First-principles data

Q: What does r²SCAN give for monoclinic C3 Hf4 (C2/m)?
A: The conventional cell volume (14 atoms) is 199.5 Å³.

Task: estimate the r²SCAN+rVV10 result for tetragonal Bi1 Po1 Sm1 (P4/nmm).
Answer: unit cell volume (Z = 4) 399.8 Å³

Task: estimate the DFT-LDA result for tetragonal Al2 Cu1 Ru1 (P4/mmm).
Answer: volume of the conventional unit cell (4 atoms) 50.78 Å³

Task: estimate the r²SCAN+rVV10 result for BiHgInS4 (Imma).
Answer: cell volume 698.3 Å³, number of formula units Z 4 and volume per atom 24.94 Å³

Q: What does PET-OMat-S (machine-learned potential) give for Sc2Ru3Al (Cmmm)?
A: The volume of the conventional unit cell is 186.6 Å³ and the number of atoms in the cell is 12.

Task: estimate the GGA-PBEsol result for In2ZrSnF10 (C2/m).
Answer: volume of the unit cell (Z = 2) 575.3 Å³

Q: What does WC give for hexagonal WO3 (P6/mmm)?
A: The cell volume is 180.4 Å³ and the number of atoms in the cell is 12.

Q: What does r²SCAN give for monoclinic In2 Se3 Te1 Zn1 (Cm)?
A: The unit-cell volume is 410.7 Å³, the number of formula units Z is 2 and the volume per atom is 29.34 Å³.